Computed values

Compound	Symmetry	Case	Method	Remark	Result	expt.
Cu2MgSiTeSe3	Cm	holes	HSE06 + spin-orbit coupling	-	absolute Seebeck coefficient S(T = 600 K) at doping level N = 1e+18 cm⁻³ 614 uV/K; absolute Seebeck coefficient S(T = 600 K) at doping level N = 1e+19 cm⁻³ 419 uV/K; absolute Seebeck coefficient S(T = 600 K) at doping level N = 1e+20 cm⁻³ 245 uV/K; absolute Seebeck coefficient S(T = 600 K) at doping level N = 1e+21 cm⁻³ 118 uV/K	-
Pt$_2$IrRh$_2$Ni$_2$	C2/m, No. 12	-	r²SCAN	metallic, and in good metals electrons carry most of the heat	ratio of bulk to shear moduli (K/G) 2.29; longitudinal elastic wave velocity (v$_l$) 4.95 km s⁻¹; v$_t$ 2.60 km s⁻¹; mean sound speed 2.91 km s⁻¹; T$_D$ 364 K; minimum phonon thermal conductivity 0.99 W/(m·K)	-
PtCoFe$_2$(100) surface	I$\bar{4}$m2, No. 119	7.2 Å film	SevenNet-l3i5 (machine-learned potential)	-	specific surface energy 2.4 J m-2	-
Cs$_2$TeS$_2$	Cmc2$_1$, No. 36	-	r²SCAN+rVV10	-	electron band mass 0.62 mₑ	-
Sn$_2$Al$_3$CoY$_3$	P$\bar{6}$2m, No. 189	-	r²SCAN	-	bulk modulus 78.5 GPa	-
MoTi$_4$Nb$_3$	P4/mmm, No. 123	-	PET-OMat-S (machine-learned potential)	-	ΔH$_f$ 0.0 eV per atom	-
P4/mbm KAlF4(001) on P21/c TaON(100)	-	-	r²SCAN+rVV10 with HSE06 band edges	-	barrier height for holes going from KAlF$_4$ to TaON -0.851 eV; barrier height for electrons going from TaON to KAlF$_4$ 5.77 eV	-
RhNiY$_2$	Fm$\bar{3}$m, No. 225	-	r²SCAN	-	volume per atom 20 Å3/atom	-
Y3InN	Pm-3m	+0.75% biaxial strain in the (001) plane	PET-OMat-S (machine-learned potential)	without LO-TO splitting	highest phonon wavenumber at q = 0 (without LO–TO splitting) 407 cm^-1	-
orthorhombic VInO$_4$	-	-	derived from HSE06, and from the study of self-trapping (r²SCAN, with the carrier's self-interaction removed), with any spin-orbit correction	-	computed E$_g$ (incl. any SOC shift) − small electron polaron level depth 3.30 eV	-
TiIn2C	P4/nmm	-	r²SCAN	-	mass per unit volume 6.50 g/cm3; atomization energy per atom 4.75 eV per atom; electronic density of states at the Fermi level N(E$_F$) 0.27 per eV per atom	-
CuNi$_2$Ti$_3$P$_6$O$_{24}$	P1, No. 1	-	r²SCAN+U shifted to the HSE06 gap	-	direct-transition absorption onset at α = 1 × 10⁴ cm⁻¹ 4.22 eV; computed absorption onset relative to the band gap 0.80 eV; direct-transition absorption onset at α = 10 × 10⁴ cm⁻¹ 5.51 eV; direct optical absorption coefficient α at λ = 589 nm 0.00 per μm; photovoltaic efficiency limit of a 0.5 μm film from direct optical transitions 0.1 %	-
RhAgSe$_2$	P6$_3$/mmc, No. 194	-	r²SCAN shifted to the HSE06 gap	-	computed absorption onset relative to the band gap 0.67 eV; direct-transition absorption onset at α = 10 × 10⁴ cm⁻¹ 1.75 eV; direct optical absorption coefficient α at λ = 589 nm 20 per μm; photovoltaic efficiency limit of a 0.5 μm film from direct optical transitions 14.7 %	-
ZnFe$_2$MoN	P4/mmm, No. 123	-	r²SCAN	-	ΔH$_f$ -0.1 eV per atom	-
FeLi$_4$Po$_3$O$_{12}$	P2, No. 3	-	HSE06	-	computed E$_g$ (direct) 1.15 eV	-
LuBaTe$_2$	P4/mmm, No. 123	on the lattice of BaLaTe2	HSE06	-	computed band gap 0.0 eV	-
OsCa$_2$NaO$_6$	P2$_1$/c, No. 14	-	r²SCAN	-	ΔH$_f$ -2.2 eV per atom	-
Li$_7$N$_4$H$_5$	Pna2$_1$, No. 33	-	HSE06	-	computed band gap 3.8 eV	-
HfO2	Pca21	Sc on Hf's site next to interstitial H	HSE06	shallow levels aren't counted	highest stable charge state q$_{max}$ 1 e; lowest stable q -2 e	-
Mg5ZnSn	P4/mmm	-	r²SCAN	-	Mg–Zn nearest-neighbor distance 2.74 angstrom; minimum Mg–Mg interatomic distance 2.97 angstrom; Mg–Sn nearest-neighbor distance 3.11 angstrom	-
Pd$_2$OCl$_2$	I4$_1$/amd, No. 141	-	r²SCAN shifted to the HSE06 gap	-	RI (long-wavelength limit) 2.31; electronic contribution to the dielectric constant 5.34; refractive index n (λ = 589 nm) 2.51; long-wavelength Δn 0.207; birefringence value (Δn) at λ = 589 nm 0.275; direct-transition absorption onset at α = 1 × 10⁴ cm⁻¹ 2.73 eV	-
YBaS$_2$F	P4/mmm, No. 123	electron transport	r²SCAN + spin-orbit coupling	-	absolute Seebeck coefficient S(T = 900 K) at doping level N = 1e+18 cm⁻³ -555 uV/K; absolute Seebeck coefficient S(T = 900 K) at doping level N = 1e+19 cm⁻³ -359 uV/K; absolute Seebeck coefficient S(T = 900 K) at doping level N = 1e+20 cm⁻³ -177 uV/K	-
Al$_2$O$_3$	Pnma, No. 62	-	HSE06	-	computed direct gap E$_g$,dir 5.533 eV	Al2O3 (sapphire, R-3c): band gap = 9.25 eV
Co$_3$C$_2$O$_{10}$Se$_2$	C2/m, No. 12	at 300 K	r²SCAN+U	-	frequency at which the normalised accumulated lattice thermal conductivity reaches 50% 56 cm^-1; frequency at which the normalised accumulated lattice thermal conductivity reaches 90% 161 cm^-1	-
CoHgBr$_4$	P$\bar{4}$2c, No. 112	-	r²SCAN+U+rVV10	-	average cobalt spin moment with its induced spin polarisation included 3 μ_B	-
MgSiB$_2$O$_6$	R$\bar{3}$, No. 148	-	r²SCAN	-	average phonon frequency of the Mg atoms 299 cm^-1; average phonon frequency of the Si atoms 501 cm^-1; average phonon frequency of the B atoms 921 cm^-1; average phonon frequency of the O atoms 586 cm^-1	-
PbNa$_4$O$_4$	P$\bar{1}$, No. 2	N$_{O}$, site 2i at 0.34 0.35 0.97	r²SCAN with HSE06 band edges	-	(+2/+1) defect level above the top of the valence band 1.03 eV; (+2/+1) defect level below the bottom of the conduction band 1.78 eV; (+1/0) defect level above the top of the valence band 1.67 eV; (+1/0) defect level below the bottom of the conduction band 1.15 eV	-
LiMnTeO6	P312	-	r²SCAN	-	average QTAIM charge of Li 0.92 e; average QTAIM charge of Mn 2.03 e; average QTAIM charge of Te 3.40 e; average QTAIM charge of O -1.06 e	-
AgMg2InTe4	I-42m	-	r²SCAN+rVV10 and r²SCAN	-	α$_e$ 0.351; polaronic binding energy of a conduction electron 9.2 meV; electron effective mass including polaronic renormalisation 0.17 mₑ; Fröhlich polaron coupling constant for holes 0.786; hole-polaron binding energy E$_b$ 21 meV; hole-polaron mass m$_{pol}$ 0.98 mₑ	-
Ag$_2$BaGe$_3$	P6/mmm, No. 191	on the lattice of BaAg2Sn3	HSE06	-	computed band gap 0.0 eV	-
L12 InNi$_3$	-	-	r²SCAN	-	g(E$_F$) 0.67 per eV per atom	-
ZnCu$_2$NiLa	Imm2, No. 44	-	r²SCAN	-	width of the hyperbolic frequency range 0.00 eV; ⟨ε$_2$^inter⟩ (800–2500 nm) 45	-